DFT results

| Compound | Symmetry | Functional | Result |
|---|---|---|---|
| RbPuTe2 | P63/mmc | r2SCAN+rVV10 | energy above the hull (EAH) 0.0 meV per atom; cohesive energy per atom 3.84 eV/atom; theoretical density 6.29 g/cm³; formation energy with SOC -1.426 eV/atom |
| Ba2SeF2 | #70 | r2SCAN+rVV10 | energy above the hull (EAH) 78 meV per atom; cohesive energy per atom 5.20 eV/atom; theoretical density 5.02 g/cm³ |
| Zr3Br4Cl2 | P3m1 | r2SCAN+rVV10 | energy above the hull (EAH) 15 meV per atom; cohesive energy per atom 4.62 eV/atom; theoretical density 5.04 g/cm³ |
| LaBeThN3 (lanthanum beryllium thorium nitride) | #11 | r²SCAN | energy above the hull (EAH) 47 meV per atom; cohesive energy per atom 6.19 eV/atom; theoretical density 7.69 g/cm³; formation energy with SOC -1.520 eV/atom |
| RbVO(PO4) | P212121 | r2SCAN+U | energy above the hull (EAH) 22 meV per atom; theoretical density 3.26 g/cm³ |
| RbAgBi2Br8 (rubidium silver bismuth bromide) | #2 | r2SCAN+rVV10 | energy above the hull (EAH) 59 meV per atom; cohesive energy per atom 2.65 eV/atom; theoretical density 5.00 g/cm³; formation energy with SOC -0.846 eV/atom |
| BiInS (bismuth indium sulfide) | #62 | r2SCAN+rVV10 | energy above the hull (EAH) 0.0 meV per atom; cohesive energy per atom 3.23 eV/atom; theoretical density 6.84 g/cm³; formation energy with SOC -0.459 eV/atom |
| Sc4Ti3O12 (scandium titanium oxide) | #2 | r²SCAN | energy above the hull (EAH) 11 meV per atom; cohesive energy per atom 6.98 eV/atom; theoretical density 4.20 g/cm³ |
| AuSbSe | #29 | r2SCAN+rVV10 | energy above the hull (EAH) 31 meV per atom; cohesive energy per atom 3.24 eV/atom; theoretical density 8.46 g/cm³; formation energy with SOC -0.140 eV/atom |
| C19H16N2O | #2 | r2SCAN+rVV10 | energy above the hull (EAH) 200 meV per atom; cohesive energy per atom 5.20 eV/atom; theoretical density 1.36 g/cm³ |
| K2CaMgAs2 (potassium calcium magnesium arsenide) | #115 | r2SCAN+rVV10 | energy above the hull (EAH) 15 meV per atom; cohesive energy per atom 2.93 eV/atom; theoretical density 2.76 g/cm³ |
| LaBiTe | Pnma | r2SCAN+rVV10 | energy above the hull (EAH) 45 meV per atom; cohesive energy per atom 4.48 eV/atom; theoretical density 8.04 g/cm³; formation energy with SOC -1.377 eV/atom |